DFT results

We ran DFT-r2SCAN on IrAu2Zn6 (C2/m) and found that its energy above hull is 6 meV/atom, its cohesive energy is 2.77 eV/atom, its states at Fermi level is 0.25 per eV per atom, its unenhanced Sommerfeld coefficient is 5.31 mJ/(mol K²), its density is 12.42 g/cm³ and its formation energy with spin-orbit coupling is -0.239 eV/atom. We ran DFT-PBEsol on Zr3C2N (I4/mmm) and found that its lowest optical phonon at the zone centre (negative if imaginary) is 185.4 cm⁻¹, its mean linear thermal expansion coefficient at 300 K is 5.596 10⁻⁶/K, its mean Grüneisen parameter at 300 K is 1.628, its heat capacity at constant pressure at 300 K is 115.98 J/(mol K) and its entropy at 298.15 K is 105.00 J/(mol K). When TiPtCuGa (F-43m) is calculated with DFT-r2SCAN, the energy above hull is 48 meV/atom, the cohesive energy is 4.91 eV/atom, the states at Fermi level is 0.30 per eV per atom, the unenhanced Sommerfeld coefficient is 2.84 mJ/(mol K²), the density is 10.94 g/cm³ and the formation energy with spin-orbit coupling is -0.628 eV/atom. We ran DFT-r2SCAN on Pd₄AgBi (C2/m) and found that its energy above hull is 38 meV/atom, its cohesive energy is 3.75 eV/atom, its states at Fermi level is 0.39 per eV per atom, its unenhanced Sommerfeld coefficient is 5.52 mJ/(mol K²), its density is 12.22 g/cm³ and its formation energy with spin-orbit coupling is -0.116 eV/atom.